Computed values

Ga2Mn3MoC2 in P3m1; r²SCAN; density of electronic states at ε_F 0.46 per eV per atom
CsCl-type DySb; r2SCAN+rVV10; density of electronic states at ε_F 0.48 per eV per atom
K3As2Te4 in C2/c; r2SCAN+rVV10; density of electronic states at ε_F 0.36 per eV per atom
In12Ag6Ba in R-3m; r²SCAN; density of electronic states at ε_F 0.37 per eV per atom
Al3PtY3Si2 in P-62m; r²SCAN; density of electronic states at ε_F 0.41 per eV per atom
Sc12Ni5Sb in Immm; r²SCAN; density of electronic states at ε_F 0.78 per eV per atom
La2Fe5Si4 in Fmmm; r²SCAN; density of electronic states at ε_F 0.29 per eV per atom
LaSrSe2 in R-3m; r2SCAN+rVV10; density of electronic states at ε_F 0.44 per eV per atom
Al3GaAu2Ca2 in Cm; r²SCAN; density of electronic states at ε_F 0.28 per eV per atom
Fe2Pt8Au in C2/m; r²SCAN; density of electronic states at ε_F 0.67 per eV per atom
InZn3Sr4 in Pmm2; r²SCAN; density of electronic states at ε_F 0.84 per eV per atom
Y3Ag2Au in P-3m1; r²SCAN; density of electronic states at ε_F 0.59 per eV per atom
Ca2NiRh4As3 in P-4m2; r²SCAN; density of electronic states at ε_F 0.51 per eV per atom
AlZrSc2 in I4/mmm; r²SCAN; density of electronic states at ε_F 1.06 per eV per atom
Au2RhLa in C2/c; r²SCAN; density of electronic states at ε_F 0.36 per eV per atom
La3Ag2Zn2Si4 in Immm; r²SCAN; density of electronic states at ε_F 0.48 per eV per atom